We ran r2SCAN meta-GGA on Y2Rh2Pd [#127] and found that its unit cell volume is 196.3 Å³, its number of formula units Z is 2 and its volume per atom is 19.63 Å³.
We ran r²SCAN+U on Ra2CrTaO6 [#225] and found that its unit cell volume is 545.6 Å³ and its number of formula units Z is 4.
We ran SevenNet-0 (machine-learned potential) on Ti5In2Sn [#139] and found that its unit cell volume (16 atoms) is 299.2 Å³.
We ran r2SCAN meta-GGA on PtAu3 [#123] and found that its unit cell volume (4 atoms) is 67.62 Å³.
When RbAlAs [C2/m] is calculated with HSE06 hybrid DFT, the volume of the unit cell is 335.7 Å³, the number of atoms in the cell is 12 and the volume per atom is 27.98 Å³.
We ran rVV10 on HgB2C8N8 [#164] and found that its volume of the conventional unit cell (Z = 1) is 315.1 Å³ and its volume per atom is 16.59 Å³.
When Co4AlSiO8 [#216] is calculated with DFT (PBE), the cell volume V (56 atoms) is 554.4 Å³ and the volume per atom is 9.901 Å³.
We ran DFT (PBE) on body-centered cubic Ag and found that its unit cell volume is 35.86 Å³ and its number of atoms in the cell is 2.
We ran r²SCAN+rVV10 on Th2BiSe [#166] and found that its unit-cell volume (hexagonal axes) is 357.1 Å³ and its number of atoms in the cell is 12.
When CaZn2O3 [Imm2] is calculated with r2SCAN meta-GGA, the cell volume V (Z = 26) is 1962 Å³ and the volume per atom is 12.58 Å³.
We ran r²SCAN+rVV10 on CsLaS2 [#166] and found that its cell volume (hexagonal axes, 12 atoms) is 387.5 Å³.
We ran DFT (PBEsol) on V4Mo3Fe [#123] and found that its cell volume V is 108.0 Å³ and its number of atoms in the cell is 8.
We ran r2SCAN meta-GGA on rock-salt CsH and found that its unit-cell volume is 259.8 Å³, its number of formula units Z is 4 and its volume per atom is 32.48 Å³.
When PbY3Bi4Te12 [#160] is calculated with r²SCAN+rVV10, the unit cell volume (hexagonal axes, 60 atoms) is 2073 Å³ and the volume per atom is 34.55 Å³.
When Hg3S2Se [#119] is calculated with DFT (PBEsol), the unit-cell volume (12 atoms) is 318.9 Å³.
When Ni7Cu [#225] is calculated with r2SCAN meta-GGA, the volume of the conventional unit cell is 339.2 Å³, the number of atoms in the cell is 32 and the volume per atom is 10.60 Å³.
When Si3GeO8 [P1] is calculated with r2SCAN meta-GGA, the conventional cell volume is 182.9 Å³, the number of formula units Z is 1 and the volume per atom is 15.24 Å³.
When Zn4TeSSe2 [Cm] is calculated with PET-OMat-S (machine-learned potential), the cell volume is 772.7 Å³ and the number of atoms in the cell is 32.
When AuPd2 [Immm] is calculated with PET-OMAD-S (machine-learned potential), the unit cell volume (Z = 2) is 91.84 Å³.
We ran r²SCAN+rVV10 on Sr4GaSb [#62] and found that its unit cell volume is 869.0 Å³ and its number of formula units Z is 4.
When RuCoAl2 [P4/mmm] is calculated with SevenNet-l3i5 (machine-learned potential), the conventional cell volume (4 atoms) is 50.76 Å³.
We ran vdW-DF on SbBN2 [P3m1] and found that its cell volume V (4 atoms) is 47.72 Å³.
We ran CHGNet 0.3.0+D3(BJ) (machine-learned potential) on C4H12Pb [#62] and found that its unit cell volume is 581.6 Å³ and its number of formula units Z is 4.
We ran DFT (PBE) on SnSi2Ge3 [#31] and found that its cell volume (Z = 2) is 292.5 Å³ and its volume per atom is 24.38 Å³.
When La2ScMgO [#123] is calculated with r2SCAN meta-GGA, the cell volume (5 atoms) is 121.9 Å³.
We ran rVV10 on MoGaOCl4 [#5] and found that its unit cell volume is 321.2 Å³, its number of formula units Z is 2 and its volume per atom is 22.94 Å³.
We ran DFT (PBEsol) on ZnCdHgSe2Te [#8] and found that its cell volume V is 674.6 Å³ and its number of atoms in the cell is 24.
We ran r2SCAN meta-GGA on ZrTaS3 [#182] and found that its volume of the conventional unit cell (Z = 4) is 391.6 Å³.
We ran r2SCAN meta-GGA on ScCu2Al [#225] and found that its unit cell volume (16 atoms) is 233.6 Å³.
We ran DFT (PBEsol) on MgCd2O3 [#8] and found that its conventional cell volume is 352.5 Å³ and its number of atoms in the cell is 24.
We ran r2SCAN meta-GGA on K5TlMo4O16 [P2/m] and found that its cell volume is 425.1 Å³ and its number of atoms in the cell is 26.
When 9R-Si is calculated with r2SCAN meta-GGA, the unit cell volume (hexagonal axes, 18 atoms) is 362.9 Å³.